Computed values

We ran harmonic phonons in HSE06 (with PBEsol+U's Born charges) on NdVO3 (P21/m) and found that its vibrational entropy at 298 K by HSE06 is 98.5 J/(mol K), its harmonic heat capacity at 298 K by HSE06 is 98.5 J/(mol K), its ratio of the lowest phonon gap's upper edge to its lower (1 if there is no gap) by HSE06 is 1.11, its highest phonon at Γ without the LO shift by HSE06 is 712 cm⁻¹, its most imaginary phonon (negative, or 0 if there is none) by HSE06 is 0 cm⁻¹ and its lowest optical phonon at Γ (negative if imaginary) by HSE06 is 93 cm⁻¹.

When Tb3Se4 (I-43d) is calculated with r2SCAN meta-GGA, the energy above hull is 109 meV/atom, the states at Fermi level is 0.66 per eV per atom, the unenhanced Sommerfeld coefficient is 10.92 mJ/(mol K²) and the density is 8.02 g/cm³.

We ran PBEsol+DMFT on Ta2Mo (P-3m1) and found that its electronic heat capacity coefficient γ is 7.266 mJ/(mol K²).

When the (11-20) surface of Co2PdNi4 (R3m) (3.8 Å film) is calculated with PBEsol+DMFT, the electronic heat capacity coefficient γ is 272.86 mJ/(mol K²).

We ran PBEsol+DMFT on NiAuIn2 (R3m) and found that its electronic heat capacity coefficient γ is 6.672 mJ/(mol K²).

We ran r2SCAN meta-GGA on Nb6FeIr (Pm-3) and found that its energy above hull is 11 meV/atom, its cohesive energy is 6.54 eV/atom, its states at Fermi level is 0.84 per eV per atom, its unenhanced Sommerfeld coefficient is 15.92 mJ/(mol K²), its density is 9.92 g/cm³ and its formation energy with spin-orbit coupling is -0.247 eV/atom.

We ran r2SCAN+DMFT at 600 K with a fixed double counting on Ti2ReAl (Cmcm) (double counting: fixed, bands: r2scan, kelvin: 600) and found that its magnetic ions' share of the states at the poorer edge of the gap by DMFT, taken as 0 if there is no gap or a wide band sets it is 0.00 % and its electronic heat capacity coefficient by DMFT is 2.0 mJ/(mol K²).

We ran PBEsol+DMFT on Y3FeSn (Pm-3m) and found that its electronic heat capacity coefficient γ is 9.450 mJ/(mol K²).

When EuIn (P4/mmm) is calculated with r2SCAN meta-GGA, the energy above hull is 15 meV/atom, the cohesive energy is 2.88 eV/atom, the states at Fermi level is 0.90 per eV per atom, the unenhanced Sommerfeld coefficient is 4.26 mJ/(mol K²) and the density is 7.25 g/cm³.

When CoAuS2 (P63/mmc) is calculated with r2SCAN meta-GGA, the vibrational entropy (50 K) is 16.0 J/(mol K), the vibrational entropy (100 K) is 37.2 J/(mol K), the vibrational entropy (200 K) is 77.2 J/(mol K), the vibrational entropy (298 K) is 109.2 J/(mol K), the vibrational entropy (600 K) is 173.6 J/(mol K) and the vibrational entropy (1000 K) is 223.2 J/(mol K).

We ran PBEsol+DMFT on V4Nb2MoWTe16 (Amm2) and found that its electronic heat capacity coefficient γ is 114.98 mJ/(mol K²).

When CaMg5Ag6 (Immm) is calculated with r2SCAN meta-GGA, the energy above hull is 35 meV/atom, the cohesive energy is 2.51 eV/atom, the states at Fermi level is 0.29 per eV per atom, the unenhanced Sommerfeld coefficient is 8.3 mJ/(mol K²) and the density is 5.82 g/cm³.

We ran r2SCAN meta-GGA on Nb7Ru6B8 (P6/m) and found that its vibrational entropy (50 K) is 13 J/(mol K), its vibrational entropy (100 K) is 86 J/(mol K), its vibrational entropy (200 K) is 265 J/(mol K), its vibrational entropy (298 K) is 414 J/(mol K), its vibrational entropy (600 K) is 735 J/(mol K) and its vibrational entropy (1000 K) is 991 J/(mol K).

We ran PBEsol+DMFT on NbTa2 (Fd-3m) and found that its electronic heat capacity coefficient γ is 10.062 mJ/(mol K²).

We ran r2SCAN meta-GGA on Ag2CuAsO4 (P1) and found that its vibrational entropy (50 K) is 36.8 J/(mol K), its vibrational entropy (100 K) is 90.4 J/(mol K), its vibrational entropy (200 K) is 173.6 J/(mol K), its vibrational entropy (298 K) is 234.4 J/(mol K), its vibrational entropy (600 K) is 358.4 J/(mol K) and its vibrational entropy (1000 K) is 456.0 J/(mol K).

We ran r2SCAN+U on Ba2FeInO5 (Imma) and found that its isochoric heat capacity (50 K) is 46.8 J/(mol K), its isochoric heat capacity (100 K) is 105.3 J/(mol K), its isochoric heat capacity (200 K) is 163.8 J/(mol K), its isochoric heat capacity (298 K) is 189.0 J/(mol K), its isochoric heat capacity (600 K) is 214.2 J/(mol K) and its isochoric heat capacity (1000 K) is 220.5 J/(mol K).

We ran r2SCAN, harmonic, at constant volume on Ti3NbN4 (I4/mmm) and found that its harmonic heat capacity at 298 K by r2SCAN is 151.2 J/(mol K).

We ran r2SCAN+U on LaCu3Pd4O12 (Im-3) and found that its energy above hull is 0.0 meV/atom, its states at Fermi level is 0.24 per eV per atom, its unenhanced Sommerfeld coefficient is 11.2 mJ/(mol K²) and its density is 7.34 g/cm³.

When Sc4Rh2InGa (R-3m) is calculated with r2SCAN meta-GGA, the energy above hull is 102 meV/atom, the cohesive energy is 4.78 eV/atom, the states at Fermi level is 0.53 per eV per atom, the unenhanced Sommerfeld coefficient is 9.92 mJ/(mol K²) and the density is 6.40 g/cm³.

We ran r2SCAN meta-GGA on BaMo2O5(SeO3)2 (Cmc21) and found that its isochoric heat capacity (50 K) is 74 J/(mol K), its isochoric heat capacity (100 K) is 150 J/(mol K), its isochoric heat capacity (200 K) is 245 J/(mol K), its isochoric heat capacity (298 K) is 299 J/(mol K), its isochoric heat capacity (600 K) is 365 J/(mol K) and its isochoric heat capacity (1000 K) is 386 J/(mol K).

When CuHg2BSe4 (I-4) is calculated with r2SCAN, harmonic, the ratio of the lowest phonon gap's upper edge to its lower (1 if there is no gap) by r2SCAN is 1.06, the zero-point energy by r2SCAN is 32.2 meV per atom and the vibrational entropy at 298 K by r2SCAN is 314.4 J/(mol K).

When Mg3Ir3CuGa2 (P-62m) is calculated with r2SCAN meta-GGA, the cohesive energy is 4.39 eV/atom, the states at Fermi level is 0.26 per eV per atom, the unenhanced Sommerfeld coefficient is 5.49 mJ/(mol K²), the density is 10.87 g/cm³ and the formation energy with spin-orbit coupling is -0.362 eV/atom.

We ran PBEsol+DMFT on Zr2MoAu (Fm-3m) and found that its electronic heat capacity coefficient γ is 8.052 mJ/(mol K²).

We ran r2SCAN meta-GGA on Ba3Pt2In9 (Immm) and found that its energy above hull is 92 meV/atom, its cohesive energy is 3.36 eV/atom, its states at Fermi level is 0.49 per eV per atom, its unenhanced Sommerfeld coefficient is 16.2 mJ/(mol K²), its density is 7.89 g/cm³ and its formation energy with spin-orbit coupling is -0.566 eV/atom.